ScI3 [P63/m] by HSE (remark: doubtful: it relaxed to a cell whose proportions differ from the given one's by over 8%) -> volume 50.9 Å³/atom
RuFrF6(11-20) [R-3m], 4.1-Å-thick slab by HSE -> surface electron affinity 5.42 eV
NbB/AlN(10-10) interface by r²SCAN -> interface energy 2.57 J/m²
FeLaRa2O6 [Fm-3m] by HSE (remark: not the ground state) -> calculated band gap 2.11 eV
Al3Nb12Ti [Pmmm] by r²SCAN -> unscreened plasma energy of free electrons 3.00 eV, lowest plasmon 19.22 eV, plasmonic quality −ε1/ε2 at 633 nm 0.19, sunlight absorbed by an opaque piece 34 %, daylight through a 10 nm film 17 %, width of hyperbolic range 0.00 eV
Hf2N2O(0 1 0) [P21/m], 5.1-Å-thick slab by GGA-PBEsol -> surface ionization energy 3.98 eV
Mg5ZnN4 [Pmmn] by r2SCAN+SOC -> undoped Seebeck coefficient (a, 900 K) -183 μV/K, undoped Seebeck coefficient (b, 900 K) -781 μV/K, undoped Seebeck coefficient (c, 900 K) -796 μV/K
BiSbIn2O6 [R3] by MACE-MPA-0+D3(BJ) (machine-learned potential) -> volume 14.7 Å³/atom
V2AlGaO6 [R3] by r2SCAN+U -> elastic constant (C15) 0.3 GPa
Mg(SH)I [P63mc] by r²SCAN -> net moment 0.00 μB/atom
MoEr2O6 [C2/c] by r²SCAN -> mean Bader charge (Er) 2.24 e, mean Bader charge (Mo) 2.81 e, mean Bader charge (O) -1.21 e
GeSiCSn(0 1 0) [Pmm2], 9.4-Å-thick slab by r²SCAN -> density of states within about 0.2 eV of the Fermi level 0.309 states/eV per atom
TiUBiO6 [P-31c] by r2SCAN+U shifted to the HSE06 gap -> refractive index at long wavelengths 2.28, electronic permittivity 5.19, refractive index at 589 nm 2.36, birefringence at long wavelengths 0.136, birefringence at 589 nm 0.142, Abbe number 20
Al7Ti [P4/mmm], spin-orbit: if heavy by r2SCAN with the coupling to phonons -> Sommerfeld coefficient γ in r2SCAN, with any correction for spin-orbit coupling 17.74 mJ/(mol K²)
tetragonal MnO2(110)/tetragonal ZnCN2(110) by r2SCAN+rVV10 with HSE06 band edges -> valence offset (film less substrate) -0.533 eV, conduction offset (film less substrate) -3.68 eV
HgCd2Se3 [Cc] by r2SCAN+rVV10 (remark: without LO-TO splitting) -> top optical phonon 193 cm-1